Crystal	Symmetry	Theory	Remark	Result	lab value
CsBr$_2$Cl$_6$	C2/c	r²SCAN+rVV10	-	energy above the convex hull 78 meV per atom; E$_{coh}$ 1.91 eV/atom; D$_{calc}$ 3.06 g cm⁻³	-
Rb2KCeBr6	P21/c	r²SCAN+U	-	energy above the convex hull 16 meV per atom; D$_{calc}$ 3.48 g cm⁻³	-
Tm2O2S	P-3m1	r2SCAN meta-GGA	4f levels left out	energy above the convex hull 0.0 meV per atom; D$_{calc}$ 8.61 g cm⁻³	density = 8.59 g/cm³ (X-ray)
Hf$_2$Fe$_2$CoRhAl$_2$	P$\bar{4}$m2	r2SCAN meta-GGA	-	energy above the convex hull 81 meV per atom; E$_{coh}$ 5.44 eV/atom; D$_{calc}$ 10.27 g cm⁻³; ΔH$_f$ (incl. SOC) -0.519 eV/atom	-
SmSnF$_7$	P2$_1$/c	r2SCAN meta-GGA	4f levels left out	energy above the convex hull 0.0 meV per atom; D$_{calc}$ 4.88 g cm⁻³; ΔH$_f$ (incl. SOC) -3.507 eV/atom	-
GdHoO$_2$Se	P3m1	r2SCAN meta-GGA	4f levels left out	energy above the convex hull 4 meV per atom; D$_{calc}$ 8.24 g cm⁻³; total magnetization excluding the 4f moments of holmium 0.00 μB per formula unit	-
CsY$_5$S$_8$	C2/m	r²SCAN+rVV10	-	energy above the convex hull 21 meV per atom; E$_{coh}$ 5.71 eV/atom; D$_{calc}$ 3.67 g cm⁻³	-
AgAuF$_6$	P312	r2SCAN meta-GGA	-	energy above the convex hull 0.0 meV per atom; E$_{coh}$ 2.64 eV/atom; D$_{calc}$ 5.92 g cm⁻³; ΔH$_f$ (incl. SOC) -1.229 eV/atom	-
NaNpW$_2$O$_8$	I$\bar{4}$	r²SCAN+U	-	energy above the convex hull 0.0 meV per atom; D$_{calc}$ 7.73 g cm⁻³	-
AgPdO(PO$_4$)	P$\bar{1}$	r2SCAN meta-GGA	-	energy above the convex hull 44 meV per atom; E$_{coh}$ 4.28 eV/atom; D$_{calc}$ 5.71 g cm⁻³	-
C$_{12}$H$_7$N$_2$O$_7$Pr	Cc	r²SCAN+rVV10	4f levels left out	energy above the convex hull 186 meV per atom; D$_{calc}$ 2.47 g cm⁻³	-
SrAmO$_4$	Pbcm	r2SCAN meta-GGA	-	energy above the convex hull 26 meV per atom; E$_{coh}$ 5.19 eV/atom; D$_{calc}$ 7.52 g cm⁻³; ΔH$_f$ (incl. SOC) -2.754 eV/atom	-
Bi$_2$O$_2$BrCl	P4mm	r²SCAN+rVV10	-	energy above the convex hull 2 meV per atom; E$_{coh}$ 3.66 eV/atom; D$_{calc}$ 7.94 g cm⁻³; ΔH$_f$ (incl. SOC) -1.239 eV/atom	-
CoAm$_2$O$_4$	P$\bar{1}$	r²SCAN+U	Two compounds that might be among its lowest competing phases, Co5Am6O15 (structure by analogy, space group R32, with 26 atoms in its primitive cell) and Co3Am4O10 (structure by analogy, space group P2_1/c, with 68 atoms in its primitive cell), went uncalculated, so the energy above the hull may be too low	energy above the convex hull 188 meV per atom	-
cobaltous bromide	P$\bar{3}$m1	r²SCAN+U+rVV10	-	energy above the convex hull 0.0 meV per atom; D$_{calc}$ 4.90 g cm⁻³	density = 4.849 g/cm³ (C6)
C12H38CuN16O12	P-1	r²SCAN+rVV10	-	energy above the convex hull 314 meV per atom; E$_{coh}$ 4.06 eV/atom; D$_{calc}$ 1.69 g cm⁻³	-
Sc(OH)Br2·5H2O	P-1	r²SCAN+rVV10	-	energy above the convex hull 0.0 meV per atom; E$_{coh}$ 3.85 eV/atom; D$_{calc}$ 2.30 g cm⁻³	-
KAg2RhCl8	P-1	r²SCAN+rVV10	-	energy above the convex hull 71 meV per atom; E$_{coh}$ 2.90 eV/atom; D$_{calc}$ 3.79 g cm⁻³	-
Rb$_2$P$_2$S$_6$	Immm	r²SCAN+rVV10	-	energy above the convex hull 0.0 meV per atom; E$_{coh}$ 3.54 eV/atom; D$_{calc}$ 2.65 g cm⁻³	-
FrZn$_2$Br$_5$	P2$_1$/m	r²SCAN+rVV10	-	energy above the convex hull 49 meV per atom; D$_{calc}$ 4.79 g cm⁻³; ΔH$_f$ (incl. SOC) -1.239 eV/atom	-
Cs$_2$NaTmBr$_6$ elpasolite	-	r²SCAN+rVV10	4f levels left out	energy above the convex hull 0.0 meV per atom; D$_{calc}$ 4.50 g cm⁻³	-
Sr$_2$CaUS$_6$	P2$_1$/c	r²SCAN+rVV10	-	energy above the convex hull 34 meV per atom; E$_{coh}$ 5.07 eV/atom; D$_{calc}$ 4.21 g cm⁻³; ΔH$_f$ (incl. SOC) -2.035 eV/atom	-
CaCu2F12	P-4m2	r²SCAN+rVV10	-	energy above the convex hull 150 meV per atom; E$_{coh}$ 3.05 eV/atom; D$_{calc}$ 3.34 g cm⁻³	-
BiCuNiSe3	P212121	r2SCAN meta-GGA	-	energy above the convex hull 27 meV per atom; E$_{coh}$ 3.38 eV/atom; D$_{calc}$ 7.22 g cm⁻³; ΔH$_f$ (incl. SOC) -0.278 eV/atom	-
Sc$_3$PdC	Imma	r2SCAN meta-GGA	-	energy above the convex hull 27 meV per atom; E$_{coh}$ 5.44 eV/atom	-
C15H11BrO3S	P-1	r²SCAN+rVV10	-	energy above the convex hull 270 meV per atom; E$_{coh}$ 5.10 eV/atom; D$_{calc}$ 1.81 g cm⁻³	-
LaGdN$_2$	R$\bar{3}$m	r2SCAN meta-GGA	-	energy above the convex hull 35 meV per atom; E$_{coh}$ 6.00 eV/atom; D$_{calc}$ 7.92 g cm⁻³	-
AcSiS$_3$	P2$_1$/c	r²SCAN+rVV10	-	energy above the convex hull 0.0 meV per atom; E$_{coh}$ 5.30 eV/atom; D$_{calc}$ 4.77 g cm⁻³; ΔH$_f$ (incl. SOC) -1.717 eV/atom	-
YSc$_5$N$_6$	C2/m	r2SCAN meta-GGA	-	energy above the convex hull 39 meV per atom; E$_{coh}$ 6.52 eV/atom; D$_{calc}$ 4.61 g cm⁻³	-
calcium bromide iodide	P2$_1$/m	r²SCAN+rVV10	-	energy above the convex hull 9 meV per atom; E$_{coh}$ 3.78 eV/atom; D$_{calc}$ 3.68 g cm⁻³; ΔH$_f$ (incl. SOC) -2.053 eV/atom	-
Cd$_2$OS	Pnma	r2SCAN meta-GGA	-	energy above the convex hull 101 meV per atom; E$_{coh}$ 2.92 eV/atom; D$_{calc}$ 5.98 g cm⁻³	-
Sr2PN3	Cmcm	r2SCAN meta-GGA	-	energy above the convex hull 96 meV per atom; E$_{coh}$ 4.67 eV/atom; D$_{calc}$ 4.55 g cm⁻³	-